DFT results

r2SCAN meta-GGA run on Y4Pt3 (R-3, #148) finished: formation energy relative to the convex hull = 33 meV per atom, energy of cohesion = 5.96 eV atom⁻¹, D(E_F) = 0.61 per eV per atom, band value of the electronic specific heat coefficient = 10.08 mJ/(mol K²), theoretical density = 9.55 g cm⁻³, formation enthalpy with spin-orbit coupling = -1.148 eV atom⁻¹
r2SCAN meta-GGA run on LiMnOTe (Pmma, #51) finished: formation energy relative to the convex hull = 79 meV per atom, energy of cohesion = 3.88 eV atom⁻¹, D(E_F) = 0.21 per eV per atom, band value of the electronic specific heat coefficient = 1.96 mJ/(mol K²), theoretical density = 4.83 g cm⁻³, formation enthalpy with spin-orbit coupling = -1.398 eV atom⁻¹
r2SCAN meta-GGA run on Ba4Pd5As5 (Cmcm, #63) finished: formation energy relative to the convex hull = 0.0 meV per atom, energy of cohesion = 4.07 eV atom⁻¹, D(E_F) = 0.37 per eV per atom, band value of the electronic specific heat coefficient = 12.0 mJ/(mol K²), theoretical density = 7.15 g cm⁻³
r2SCAN meta-GGA run on Sr2Zn3InGe4 (P-4m2) finished: formation energy relative to the convex hull = 36 meV per atom, energy of cohesion = 2.98 eV atom⁻¹, D(E_F) = 0.17 per eV per atom, band value of the electronic specific heat coefficient = 4.1 mJ/(mol K²), theoretical density = 5.98 g cm⁻³
r2SCAN meta-GGA run on Sc4MgZnAl2 (R-3m, #166) finished: formation energy relative to the convex hull = 0.0 meV per atom, energy of cohesion = 3.69 eV atom⁻¹, D(E_F) = 0.63 per eV per atom, band value of the electronic specific heat coefficient = 11.84 mJ/(mol K²), theoretical density = 3.38 g cm⁻³
r2SCAN meta-GGA run on ScCoSb (F-43m, #216) finished: formation energy relative to the convex hull = 129 meV per atom, energy of cohesion = 4.38 eV atom⁻¹, D(E_F) = 1.05 per eV per atom, band value of the electronic specific heat coefficient = 7.47 mJ/(mol K²), theoretical density = 6.60 g cm⁻³, formation enthalpy with spin-orbit coupling = -0.616 eV atom⁻¹
r2SCAN meta-GGA run on TaCo (Pnma, #62) finished: formation energy relative to the convex hull = 69 meV per atom, energy of cohesion = 6.48 eV atom⁻¹, D(E_F) = 0.34 per eV per atom, band value of the electronic specific heat coefficient = 1.60 mJ/(mol K²), theoretical density = 14.01 g cm⁻³, formation enthalpy with spin-orbit coupling = -0.145 eV atom⁻¹
r2SCAN meta-GGA run on LaHfSn (P4/nmm, #129) finished: formation energy relative to the convex hull = 69 meV per atom, energy of cohesion = 5.10 eV atom⁻¹, D(E_F) = 0.53 per eV per atom, band value of the electronic specific heat coefficient = 3.78 mJ/(mol K²), theoretical density = 8.38 g cm⁻³, formation enthalpy with spin-orbit coupling = -0.583 eV atom⁻¹
r2SCAN meta-GGA run on Pt5Au3 (Pmmm, #47) finished: formation energy relative to the convex hull = 61 meV per atom, energy of cohesion = 4.77 eV atom⁻¹, D(E_F) = 0.97 per eV per atom, band value of the electronic specific heat coefficient = 18.32 mJ/(mol K²), theoretical density = 20.23 g cm⁻³, formation enthalpy with spin-orbit coupling = 0.048 eV atom⁻¹
r2SCAN meta-GGA run on ScNiC (P4_2/mmc, #131) finished: formation energy relative to the convex hull = 37 meV per atom, energy of cohesion = 5.90 eV atom⁻¹, D(E_F) = 0.40 per eV per atom, band value of the electronic specific heat coefficient = 2.85 mJ/(mol K²), theoretical density = 4.93 g cm⁻³
r2SCAN meta-GGA run on TiIrCuZn (I-4m2, #119) finished: formation energy relative to the convex hull = 71 meV per atom, energy of cohesion = 4.76 eV atom⁻¹, D(E_F) = 0.43 per eV per atom, band value of the electronic specific heat coefficient = 4.04 mJ/(mol K²), theoretical density = 11.21 g cm⁻³, formation enthalpy with spin-orbit coupling = -0.457 eV atom⁻¹
r2SCAN meta-GGA run on V4GeSiN2 (P-6m2, #187) finished: formation energy relative to the convex hull = 111 meV per atom, energy of cohesion = 5.42 eV atom⁻¹, D(E_F) = 0.48 per eV per atom, band value of the electronic specific heat coefficient = 9.04 mJ/(mol K²), theoretical density = 5.96 g cm⁻³